First-principles data

At the r2SCAN level, MnNi3Ge2 in P63/mmc shows an abs(CQ) for Ge of 50.6 MHz and a position of the highest-frequency peak in the germanium NQR spectrum of 8.44 MHz.

At the r2SCAN+U level, KBaVF6 in P3m1 shows an abs(CQ) for Ba of 20.4 MHz, a position of the highest-frequency peak in the barium NQR spectrum of 10.2 MHz, an electric field gradient Vzz at V of 9.30 ×10²¹ V/m², an asymmetry parameter η of the V EFG tensor of 0.00, an abs(CQ) for V of 11.7 MHz and a position of the highest-frequency peak in the vanadium NQR spectrum of 2.51 MHz.

According to r2SCAN, In3PdRhTi3 in #174 has an abs(CQ) for In of 167 MHz and a position of the highest-frequency peak in the indium NQR spectrum of 27.5 MHz.

At the r2SCAN+rVV10 level, C11H13NO in #4 shows an abs(CQ) for N of 4.03 MHz and a position of the highest-frequency peak in the nitrogen NQR spectrum of 3.19 MHz.

According to r2SCAN, CaMoO6Sr2 in #59 has an abs(CQ) for Ca of 1.25 MHz, a position of the highest-frequency peak in the calcium NQR spectrum of 0.245 MHz, an electric field gradient Vzz at Mo of 2.53 ×10²¹ V/m², an asymmetry parameter η of the Mo EFG tensor of 0.20, an abs(CQ) for Mo of 1.35 MHz and a position of the highest-frequency peak in the molybdenum NQR spectrum of 0.401 MHz.

According to r2SCAN+U+rVV10, Co2MnO6 in #2 has an abs(CQ) for Mn of 17.2 MHz and a position of the highest-frequency peak in the manganese NQR spectrum of 4.86 MHz.

According to r2SCAN+rVV10, K2NaLiI4 in Imma has an abs(CQ) for Li of 0.016 MHz and a position of the highest-frequency peak in the lithium NQR spectrum of 0.008 MHz.

At the r2SCAN level, SrZnOS in P63mc shows an abs(CQ) for Zn of 20.0 MHz, a position of the highest-frequency peak in the zinc NQR spectrum of 6.01 MHz, an electric field gradient Vzz at O of 5.65 ×10²¹ V/m², an asymmetry parameter η of the O EFG tensor of 0.00, an abs(CQ) for O of 3.50 MHz and a position of the highest-frequency peak in the oxygen NQR spectrum of 1.05 MHz.

At the r2SCAN+rVV10 level, C9H9NO2S in #2 shows an abs(CQ) for S of 2.95 MHz and a position of the highest-frequency peak in the sulfur NQR spectrum of 1.51 MHz.

According to r2SCAN, Ge3Hf5N in #193 has an abs(CQ) for N of 0.684 MHz and a position of the highest-frequency peak in the nitrogen NQR spectrum of 0.513 MHz.

At the r2SCAN level, Chevrel phase InMo6Se8 shows an abs(CQ) for Mo of 1.27 MHz and a position of the highest-frequency peak in the molybdenum NQR spectrum of 0.351 MHz.

At the r2SCAN+rVV10 level, AuClCsRb in #160 shows an abs(CQ) for Rb of 1.81 MHz, a position of the highest-frequency peak in the rubidium NQR spectrum of 0.906 MHz, an electric field gradient Vzz at Cl of -0.194 ×10²¹ V/m², an asymmetry parameter η of the Cl EFG tensor of 0.00, an abs(CQ) for Cl of 0.384 MHz and a position of the highest-frequency peak in the chlorine NQR spectrum of 0.192 MHz.